Within PBEsol, Au3Sn6BiSb2 in #12 is found to have a V/N of 25.5 Å³ per atom.

Within r2SCAN, Y3CuGeSe7 in P63 (at 300 K) is found to have a 50% quantile of the κL-weighted phonon frequency distribution of 32 cm⁻¹ and a 90% quantile of the κL-weighted phonon frequency distribution of 97 cm⁻¹.

Within r2SCAN, against HSE06's band edges, the O interstitial in ordered AlAs0.5P0.5 in #115 is found to have an acceptor transition level relative to the valence band maximum of 1.29 eV and a min(ET − EV, EC − ET) for the deepest defect level of 0.63 eV.

Ca2Pt6As in C2/m was studied in r2SCAN, where its interband imaginary permittivity ε″ at 3 eV equals 12 and its interband imaginary permittivity ε″ at 5 eV equals 6.4.

Y3CuO6 in #2 was studied in r2SCAN with spin–orbit coupling (remark: The undoped crystal's own electrons and holes change the coefficient by 10 μV/K or more up to 10¹⁸ per cm³ at 900 K, and the second set's often at heavier doping and lower temperature too. Those values hang on the gap, and on giving electrons and holes the same relaxation time. r2SCAN usually makes a gap too narrow. HSE06 gives these bands a gap of 2.26 eV), where its intrinsic Seebeck coefficient along the direction of highest electrical conductivity at 600 K equals 292 μV K⁻¹, its intrinsic Seebeck coefficient along the direction of highest electrical conductivity at 900 K equals 142 μV K⁻¹, its Seebeck coeff. (intrinsic, 2nd most conductive direction, 600 K) equals -237 μV K⁻¹, its Seebeck coeff. (intrinsic, 2nd most conductive direction, 900 K) equals -63 μV K⁻¹, its undoped Seebeck coefficient along the third-best conducting direction at 600 K equals -440 μV K⁻¹ and its undoped Seebeck coefficient along the third-best conducting direction at 900 K equals 1 μV K⁻¹.

HgSbP in #156 (at 300 K) was studied in r2SCAN+rVV10, where its third- to second-order force ratio F3/F2 in percent at classical thermal displacements equals 25, its four-phonon percentage of the total scattering rate of heat-carrying phonons equals 19 and its coherence contribution to lattice thermal conductivity in percent equals 6.

C14H16Cu2N8S4 in #2 (at 0.5 GPa) was studied in HSE06+D3(BJ), where its computed band gap equals 2.18 eV.

Within HISS, Li3PSe4 in Pmn21 (-1.6% biaxial strain in the (010) plane) (remark: doubtful) is found to have a hole effective mass (harmonic mean over directions) of 1.183 mₑ.

Within r2SCAN, BiAlIrO6 in #163 (at 600 K) is found to have a 50% quantile of the κL-weighted phonon frequency distribution of 58 cm⁻¹ and a 90% quantile of the κL-weighted phonon frequency distribution of 301 cm⁻¹.

Within PBEsol, Hf4FeIr3 in I4/mmm is found to have a c44 of 72.23 GPa and a maximum site-projected spin moment of 1.417 μ_B.

Within r2SCAN+U+rVV10, RbTl2CuCl5 in #97 is found to have a net spin moment of 0.00 Bohr magnetons per atom.

Within PBEsol, a (001) slab of Zr3Au2Zn4 (about 14 Å thick ({10-11} on the underlying hexagonal axes), with Cu for the outermost Zn) is found to have a density of states N(E) averaged over approximately EF ± 0.2 eV of 0.631 states/eV per atom.

TiNbAlC in #164 was studied in r2SCAN, where its density of states at the Fermi level equals 0.26 per eV per atom.

Within r2SCAN+rVV10, the (100) surface of pentahydroborite (CaB2O(OH)6·2H2O) (terminated by half a plane of H over O, H, half a plane of H and H) is found to have a surface energy γ of 0.50 J/m².

Sr2IrGa3 in #194 was studied in r2SCAN, where its bulk modulus B equals 64 GPa.

Within r2SCAN+U, Ca2YbCu2O4Cl2 in #139 is found to have a ⟨V_Bader⟩(Ca) of 12.5 Å3, a ⟨V_Bader⟩(Yb) of 12.5 Å3, a ⟨V_Bader⟩(Cu) of 10.0 Å3, a ⟨V_Bader⟩(O) of 11.8 Å3 and a ⟨V_Bader⟩(Cl) of 27.1 Å3.